Simulation summary

At the r2SCAN+U level, Cu2(AsO4)Cl [P2_1/m] shows a formation enthalpy of -1.06 eV per atom.

According to DFT (r2SCAN), CaMg3Bi3 [R3c] has a formation enthalpy of -0.41 eV per atom.

As measured, NiSe2 (Pa-3) has a formation enthalpy of -26 kcal/mol (298 K). At the DFT (r2SCAN) level, nickel diselenide (NiSe2) [Pbca] (remark: doubtful: it includes the strain energy of another functional's geometry) shows a formation enthalpy of -0.25 eV per atom.

At the r2SCAN+rVV10 level, C2H9N4O4PS [P-1] shows a formation enthalpy of -0.79 eV per atom.

At the DFT (r2SCAN) level, CaPd4Zn2Ga [R-3m] shows a formation enthalpy of -0.60 eV per atom.

At the DFT (r2SCAN) level, Rb3CmSb2O6 [P-3m1] shows a formation enthalpy of -2.08 eV per atom.

According to rVV10, C12H12Br4CuN2 [P-1] has a formation enthalpy of -0.23 eV per atom.

According to DFT (r2SCAN), Sc3MgAl2 [P4/mmm] has a formation enthalpy of -0.34 eV per atom.

At the PET-OMat-S (machine-learned potential) level, GdMnRuGe2 [I-4m2] shows a formation enthalpy of -0.56 eV per atom.

According to r2SCAN+rVV10, In2TeS5 [P1] has a formation enthalpy of -0.40 eV per atom.

According to DFT (r2SCAN), CaFe2B4 [Immm] has a formation enthalpy of -0.14 eV per atom.

At the DFT (r2SCAN) level, BiTcO5 [P2_12_12_1] shows a formation enthalpy of -1.44 eV per atom.

At the DFT (r2SCAN) level, La3Ag2Au [Cmmm] shows a formation enthalpy of -0.46 eV per atom.

At the DFT (PBEsol) level, WCoGe [Pnma] shows a formation enthalpy of -0.08 eV per atom.

According to mBEEF, AgPtCu2 [P2/c] (superlattice with a 4 + 4 repeat) (remark: doubtful: it includes the strain energy of another functional's geometry) has a formation enthalpy of -0.02 eV per atom.

At the DFT (r2SCAN) level, CaCoSi3 [Cmmm] shows a formation enthalpy of -0.39 eV per atom.

According to MACE-MPA-0+D3(BJ) (machine-learned potential), BaHfN2O8 [P-3m1] has a formation enthalpy of -1.51 eV per atom.

According to r2SCAN+rVV10, CsHg2Br4 [P1] has a formation enthalpy of -0.93 eV per atom.

According to DFT (r2SCAN), Sr2Ni2Zn [C2/c] has a formation enthalpy of -0.05 eV per atom.

According to hybrid DFT (HSE06), Ga2AlB5N8 [R3m] has a formation enthalpy of -0.72 eV per atom.

According to r2SCAN+U+rVV10, C6H10CoN2O8 [C2/c] has a formation enthalpy of -0.78 eV per atom.

According to DFT (r2SCAN), Ti3NbC3H [R3m] has a formation enthalpy of -0.88 eV per atom.

At the hybrid DFT (HSE06) level, TiZn3Ga3 [R-3m] (remark: doubtful: it includes the strain energy of another functional's geometry) shows a formation enthalpy of -0.22 eV per atom.

According to DFT (r2SCAN), LaFe9Si4 [I4/mcm] has a formation enthalpy of -0.29 eV per atom.